DFT results

According to HSE06, Mg3WN4 [Pmn21] has a theoretical direct band gap of 4.98 eV, a theoretical Eg (with SOC) of 4.81 eV and a theoretical Eg^dir (with SOC) of 4.91 eV.

According to r²SCAN+rVV10, hexagonal Al4SiC4 has a r2SCAN-BTE phonon thermal conductivity at 300 K, maximised over all directions of 33.59 W/m-K and an increase in lattice thermal conductivity on isotopic purification at 300 K (dispersion-corrected r2SCAN) of 0.85 %.

At the r²SCAN+rVV10 level, C23H21N11Si45 glass (mass density 2.408 g cm⁻³) (remark: a learned potential made the glass) shows a specific heat capacity in the harmonic approximation at 100 K of 0.196 J g⁻¹ K⁻¹, a specific heat capacity in the harmonic approximation at 150 K of 0.369 J g⁻¹ K⁻¹, a specific heat capacity in the harmonic approximation at 200 K of 0.533 J g⁻¹ K⁻¹, a specific heat capacity in the harmonic approximation at 250 K of 0.676 J g⁻¹ K⁻¹, a specific heat capacity in the harmonic approximation at 300 K of 0.796 J g⁻¹ K⁻¹ and a specific heat capacity in the harmonic approximation at 400 K of 0.972 J g⁻¹ K⁻¹.

According to r²SCAN+rVV10, K2HgSiS4 [C2] has a mean net atomic charge of K from Bader analysis of 0.83 e, a mean net atomic charge of Hg from Bader analysis of 0.58 e, a mean net atomic charge of Si from Bader analysis of 2.67 e and a mean net atomic charge of S from Bader analysis of -1.22 e.

According to r2SCAN, the (110) surface of MgO2 [Pa-3] (ending in O over Mg2O2) has an occupied surface-state energy referenced to the valence band top of 0.39 eV, a lowest empty surface level below the bottom of the conduction band of 1.00 eV and a mean in-plane tensile surface stress of 1.2 N/m.

At the r2SCAN level, Bi2La5O12 [C2/m, monoclinic] shows an electric field gradient Vzz at Bi of -21.1 ×10²¹ V/m², a quadrupole asymmetry parameter for bismuth of 0.71, an absolute value of eQV_zz/h at the bismuth nucleus of 215 MHz and a Bi NQR frequency ν_NQR (highest line) of 34.3 MHz.

At the GAM level, Sc2MgSe4 [I-42m, tetragonal] shows a lowest ω_opt(Γ) (< 0 if imaginary) of 66.73 cm-1, a mean high-frequency relative permittivity of 5.178, a directionally averaged long-wavelength refractive index of 2.276 and an extraordinary minus ordinary refractive index of -0.163.

At the r2SCAN level, Sr5Ba24 [Cm, monoclinic] shows a mean Ba Bader volume of 67.1 Å³ and a mean Sr Bader volume of 55.2 Å³.

According to PBEsol+D3, Al2Ga2NP3 (11-20) [P3m1, trigonal] (9.2-Å-thick slab) (remark: doubtful: it includes the strain energy of another functional's geometry) has a surface energy of 0.61 J m-2.

At the PBEsol level, ordered Sc1.5Al0.5N [P63/mmc, hexagonal] shows an E_form of -1.52 eV atom⁻¹.

According to r2SCAN, ZnBaCs2F6 [Fm-3m, cubic] has an electron effective mass for density of states calculations of 0.44 m₀, an effective conduction band density of states (300 K) of 7.4e+18 cm⁻³, an energy separation between the two lowest conduction bands of 1.18 eV, a hole effective mass mh* of 2.0 m₀, a valence-band density-of-states effective mass of 15 m₀ and an effective DOS Nv (T = 300 K) of 1.4e+21 cm⁻³.

At the r²SCAN+U level, Ga2MnTeO8 [Cmmm, orthorhombic] shows an absolute value of eQV_zz/h at the gallium nucleus of 29.9 MHz, a Ga NQR frequency ν_NQR (highest line) of 15.2 MHz, an electric field gradient Vzz at Te of 4.34 ×10²¹ V/m² and a quadrupole asymmetry parameter for tellurium of 0.29.

At the MS-B86bl level, a neutral native chlorine interstitial in NiCa2Te4O10Cl2 [P-1, triclinic] (38-atom supercell) shows a total magnetization of the cell of 3 μ_B and a maximum local spin moment of 1.589 μ_B.

According to r²SCAN+rVV10, MgCl2·2H2O [C2/m, monoclinic] has an electric field gradient Vzz at Cl of 3.04 ×10²¹ V/m², a quadrupole asymmetry parameter for chlorine of 0.89, an absolute value of eQV_zz/h at the chlorine nucleus of 6.00 MHz and a Cl NQR frequency ν_NQR (highest line) of 3.37 MHz.

According to r2SCAN, the (0001) surface of Cu2O3 [R-3c] (ending in Cu over 3 O, from the bulk band edges) has a surface electron affinity (EA) of 6.04 eV.

At the r2SCAN level, PtCuSe4 [P2/m, monoclinic] shows a shear modulus G of 26.4 GPa, a Young's modulus of 63.8 GPa, a negative ratio of transverse to axial strain of 0.21, a mass per unit volume of 7.64 g/cm³, a bulk modulus B of 26.8 GPa and a universal elastic anisotropy index of 2.4.

At the PBEsol level, Ga3RhRu3Nb [R-3m, rhombohedral] shows a net magnetic moment μ of 0.00 Bohr magnetons per atom.

At the r2SCAN level, ScMn2 [Cmcm] shows a net magnetic moment μ of 0.02 Bohr magnetons per atom.

At the r²SCAN with spin–orbit coupling level, n-type carriers in BeMgSe2 [Cm, monoclinic] shows a thermoelectric power at 600 K and a carrier density of 1e+18 cm⁻³ of -584 uV/K, a thermoelectric power at 600 K and a carrier density of 1e+19 cm⁻³ of -386 uV/K, a thermoelectric power at 600 K and a carrier density of 1e+20 cm⁻³ of -197 uV/K and a thermoelectric power at 600 K and a carrier density of 1e+21 cm⁻³ of -61 uV/K.

According to r²SCAN shifted to the HSE06 gap, LiSr2ScB4O10 [P21/c] has a refractive index at 589 nm for light polarized almost perpendicular to the bc plane of 1.66, a real part of the refractive index for E ∥ b at 589 nm of 1.73 and a refractive index at 589 nm at 10° to the c axis of 1.73.

At the a fit to the RPA's screening (on r²SCAN's bands) level, SrO2 [P1] shows a range-separation parameter of the model dielectric function of 1.40 Å⁻¹.

According to r2SCAN, Ga3Zr5Sc [P63/mcm, hexagonal] has an ωp of 3.41 eV, a √⟨v_F²⟩ of 3.42 ×10⁵ m/s, a ρ0λ product of 15.6 ×10⁻¹⁶ Ω m², a lowest free-carrier plasma energy of 2.36 eV, a maximum plasma frequency of 4.87 eV and a ρ0λ along the best axis of 7.84 ×10⁻¹⁶ Ω m².

At the r2SCAN level, GeNb2Mo4S12 [Pnnm, orthorhombic] shows a mass per unit volume of 4.58 g/cm³, a formation energy with respect to competing phases of 20 meV atom⁻¹ and a cohesive energy of 4.92 eV atom⁻¹.

At the r2SCAN level, MgLa4Cu [P4/mmm] shows an E_form of -0.05 eV atom⁻¹.

At the r2SCAN level, RhZr6Se2 [P-62m, hexagonal] shows a real part of the relative permittivity at 633 nm of -2.2 and an absorptive part ε2 of the complex permittivity for 633 nm light of 26.

According to r2SCAN, Ni3P [I-4] has a root-mean-square displacement of nickel along the c axis at 298 K of 0.076 Å, an rms displacement of Ni perpendicular to c at 298 K of 0.078 Å, a root-mean-square displacement of phosphorus along the c axis at 298 K of 0.069 Å and an rms displacement of P perpendicular to c at 298 K of 0.069 Å.

At the LDA level, ordered Pt3In0.5Al0.5 [P4/mmm, tetragonal] shows a theoretical band gap of 0.00 eV.

At the HSE06 with spin–orbit coupling level, α-Bi2Rh shows a Seebeck coefficient along the most conductive principal axis at 300 K without doping of 33 uV/K, a Seebeck coefficient along the most conductive principal axis at 600 K without doping of 28 uV/K, a Seebeck coefficient along the most conductive principal axis at 900 K without doping of -10 uV/K, an intrinsic Seebeck coefficient along the second most conductive axis at 300 K of 23 uV/K, an intrinsic Seebeck coefficient along the second most conductive axis at 600 K of 1 uV/K and an intrinsic Seebeck coefficient along the second most conductive axis at 900 K of 19 uV/K.

According to r2SCAN, Mn5Si3-type Nb5Si3 (0001) (top layer half a plane of Nb, then Nb3Si3) has a mean in-plane tensile surface stress of 1.9 N/m.

At the PBEsol level, a (100) film of MgY2S3 (about 8 Å thick ({110} on the underlying cubic axes), with Dy for the outermost Y) shows a net magnetic moment μ of 0.80 Bohr magnetons per atom.

According to HSE06, CeTlCs2F6 [Fm-3m, cubic] has a theoretical direct band gap of 3.91 eV.

At the r2SCAN level, SrTiF6·2H2O [P21/c] shows a hull distance of 0.0 meV atom⁻¹, a cohesive energy of 4.62 eV atom⁻¹ and a mass per unit volume of 2.96 g/cm³.